Calculated properties

HfPt2Ag intermetallic [P4/mmm, #123] | r2SCAN | intensity reflection coefficient at 450 nm 52 % | intensity reflection coefficient at 550 nm 54 % | intensity reflection coefficient at 633 nm 46 % | intensity reflection coefficient at 650 nm 45 %
BaSrPd [P3m1] | r2SCAN+rVV10 | intensity reflection coefficient at 450 nm 43 % | intensity reflection coefficient at 550 nm 45 % | intensity reflection coefficient at 633 nm 45 % | intensity reflection coefficient at 650 nm 46 %
Mg2Pd6Cu intermetallic [P4_2/mnm, #136] | r2SCAN | intensity reflection coefficient at 450 nm 55 % | intensity reflection coefficient at 550 nm 57 % | intensity reflection coefficient at 633 nm 59 % | intensity reflection coefficient at 650 nm 60 %
Y2Ni4Al3 intermetallic [Cmce, #64] | r2SCAN | intensity reflection coefficient at 450 nm 49 % | intensity reflection coefficient at 550 nm 56 % | intensity reflection coefficient at 633 nm 58 % | intensity reflection coefficient at 650 nm 58 %
scandium zirconium tin carbide Sc2ZrSnC [P4/mmm, #123] | r2SCAN | intensity reflection coefficient at 450 nm 44 % | intensity reflection coefficient at 550 nm 42 % | intensity reflection coefficient at 633 nm 47 % | intensity reflection coefficient at 650 nm 48 %
Ti3NbC2As2 [P3m1, #156] | r2SCAN | intensity reflection coefficient at 450 nm 46 % | intensity reflection coefficient at 550 nm 46 % | intensity reflection coefficient at 633 nm 48 % | intensity reflection coefficient at 650 nm 49 %
Nb2MoSn intermetallic [P4_2/mmc, #131] | r2SCAN | intensity reflection coefficient at 450 nm 58 % | intensity reflection coefficient at 550 nm 56 % | intensity reflection coefficient at 633 nm 56 % | intensity reflection coefficient at 650 nm 57 %
BaAu12 intermetallic [I4/mmm, #139] | r2SCAN | intensity reflection coefficient at 450 nm 44 % | intensity reflection coefficient at 550 nm 60 % | intensity reflection coefficient at 633 nm 69 % | intensity reflection coefficient at 650 nm 71 %
Zr6RhAu intermetallic [Pm-3, #200] | r2SCAN | intensity reflection coefficient at 450 nm 61 % | intensity reflection coefficient at 550 nm 69 % | intensity reflection coefficient at 633 nm 67 % | intensity reflection coefficient at 650 nm 66 %
Mn3Ir intermetallic [P4/mmm, #123] | r2SCAN | intensity reflection coefficient at 450 nm 49 % | intensity reflection coefficient at 550 nm 54 % | intensity reflection coefficient at 633 nm 55 % | intensity reflection coefficient at 650 nm 54 %
Tm3Cu4Sn4 intermetallic [C2/m, #12] | r2SCAN | intensity reflection coefficient at 450 nm 51 % | intensity reflection coefficient at 550 nm 50 % | intensity reflection coefficient at 633 nm 48 % | intensity reflection coefficient at 650 nm 49 %
RhPt7 intermetallic [Fm-3m, #225] | r2SCAN | intensity reflection coefficient at 450 nm 72 % | intensity reflection coefficient at 550 nm 77 % | intensity reflection coefficient at 633 nm 77 % | intensity reflection coefficient at 650 nm 78 %
CoIr3 intermetallic [R-3m, #166] | r2SCAN | intensity reflection coefficient at 450 nm 70 % | intensity reflection coefficient at 550 nm 74 % | intensity reflection coefficient at 633 nm 76 % | intensity reflection coefficient at 650 nm 77 %
La6Mg5In intermetallic [Cmmm, #65] | r2SCAN | intensity reflection coefficient at 450 nm 58 % | intensity reflection coefficient at 550 nm 56 % | intensity reflection coefficient at 633 nm 61 % | intensity reflection coefficient at 650 nm 61 %
ZrTi2Co2 intermetallic [Cmc2_1, #36] | r2SCAN | intensity reflection coefficient at 450 nm 54 % | intensity reflection coefficient at 550 nm 54 % | intensity reflection coefficient at 633 nm 55 % | intensity reflection coefficient at 650 nm 54 %
MgZn4Al intermetallic [Immm, #71] | r2SCAN | intensity reflection coefficient at 450 nm 86 % | intensity reflection coefficient at 550 nm 83 % | intensity reflection coefficient at 633 nm 81 % | intensity reflection coefficient at 650 nm 81 %
lanthanum cerium yttrium nitride La2CeYN4 [P2/m, #10] | r2SCAN | intensity reflection coefficient at 450 nm 27 % | intensity reflection coefficient at 550 nm 26 % | intensity reflection coefficient at 633 nm 20 % | intensity reflection coefficient at 650 nm 18 %
VFeCoSn [F-43m] | r2SCAN | intensity reflection coefficient at 450 nm 52 % | intensity reflection coefficient at 550 nm 51 % | intensity reflection coefficient at 633 nm 57 % | intensity reflection coefficient at 650 nm 58 %
Ti4C2BiS [P-6m2, #187] | r2SCAN | intensity reflection coefficient at 450 nm 41 % | intensity reflection coefficient at 550 nm 52 % | intensity reflection coefficient at 633 nm 53 % | intensity reflection coefficient at 650 nm 54 %
rubidium molybdenum sulfide Rb2Mo9S11 [R-3c, #167] | r2SCAN | intensity reflection coefficient at 450 nm 35 % | intensity reflection coefficient at 550 nm 37 % | intensity reflection coefficient at 633 nm 33 % | intensity reflection coefficient at 650 nm 34 %
lanthanum nitride La2N [R-3m, #166] | r2SCAN+rVV10 | intensity reflection coefficient at 450 nm 26 % | intensity reflection coefficient at 550 nm 42 % | intensity reflection coefficient at 633 nm 57 % | intensity reflection coefficient at 650 nm 57 %
CaRh2Ga intermetallic [P6_3/mmc, #194] | r2SCAN | intensity reflection coefficient at 450 nm 56 % | intensity reflection coefficient at 550 nm 63 % | intensity reflection coefficient at 633 nm 64 % | intensity reflection coefficient at 650 nm 65 %
calcium scandium germanide CaScGe2 [Amm2, #38] | r2SCAN | intensity reflection coefficient at 450 nm 46 % | intensity reflection coefficient at 550 nm 41 % | intensity reflection coefficient at 633 nm 38 % | intensity reflection coefficient at 650 nm 37 %
Ca4InGeN2 [Amm2] | r2SCAN | intensity reflection coefficient at 450 nm 37 % | intensity reflection coefficient at 550 nm 45 % | intensity reflection coefficient at 633 nm 46 % | intensity reflection coefficient at 650 nm 48 %